Calculated properties

| Crystal | Symmetry | Functional | Result |
|---|---|---|---|
| PtUGe | No. 44 | r2SCAN | elastic modulus c<sub>44</sub> 54.9 GPa; elastic modulus c<sub>55</sub> 51.2 GPa; elastic modulus c<sub>66</sub> 53.2 GPa |
| MoCaSbO<sub>6</sub> | No. 15 | r2SCAN+U | elastic modulus c<sub>11</sub> 225 GPa; elastic modulus c<sub>12</sub> 141 GPa; elastic modulus c<sub>13</sub> 58.2 GPa; elastic modulus c<sub>22</sub> 220 GPa; elastic modulus c<sub>23</sub> 53.4 GPa; elastic modulus c<sub>33</sub> 105 GPa |